DFT results

Calculations on RhCdF6 (space group #148) with r²SCAN yield an effective density of states for holes at T = 300 K of 1.8e+21 cm⁻³, a ΔE to next VB (same spin) of 0.00 eV and a depth of the opposite-spin valence-band top below the VBM of 0.33 eV.

With r²SCAN+U+rVV10, we obtain for TiRb3Cl6 (space group #15) an effective density of states for holes at T = 300 K of 5.6e+20 cm⁻³, a ΔE to next VB (same spin) of 0.00 eV and a depth of the opposite-spin valence-band top below the VBM of 1.67 eV.

Calculations on CeGaO3 (cerium gallate) (space group #62) with r²SCAN+U yield an effective density of states for holes at T = 300 K of 5.8e+20 cm⁻³, a ΔE to next VB (same spin) of 0.00 eV and a depth of the opposite-spin valence-band top below the VBM of 2.67 eV.

With r²SCAN+U+rVV10, we obtain for MoMgRbCl6 (space group #149) an effective density of states for holes at T = 300 K of 4.2e+20 cm⁻³, a ΔE to next VB (same spin) of 0.01 eV and a depth of the opposite-spin valence-band top below the VBM of 1.01 eV.

With r²SCAN, we obtain for PaCeSi2O8 (space group #119) an effective density of states for holes at T = 300 K of 1.7e+21 cm⁻³.

Calculations on Ce2LaO4Br (space group #10) with r²SCAN+U yield an effective density of states for holes at T = 300 K of 9e+20 cm⁻³, a ΔE to next VB (same spin) of 0.01 eV and a depth of the opposite-spin valence-band top below the VBM of 2.61 eV.

Calculations on PdNiZnF6 (space group #163) with r²SCAN+U yield an effective density of states for holes at T = 300 K of 1.3e+20 cm⁻³, a ΔE to next VB (same spin) of 0.00 eV and a depth of the opposite-spin valence-band top below the VBM of 0.29 eV.

With r²SCAN+U, we obtain for CrKRb2F6 (space group #225) an effective density of states for holes at T = 300 K of 4.2e+21 cm⁻³, a ΔE to next VB (same spin) of 0.00 eV and a depth of the opposite-spin valence-band top below the VBM of 2.36 eV.